Simulation summary

DFT-HSE06 predicts that PoO2 (space group Fm-3m, cubic) (+3% biaxial strain in the (001) plane) has a calculated smallest direct gap of 3.409 eV, an energy relative to the unstrained cell of 30.04 meV/atom and a mean in-plane stress, positive in tension of 11.59 GPa.
TM predicts that Ba4PbAt4 (space group C2/m, monoclinic) has a calculated smallest direct gap of 0.360 eV.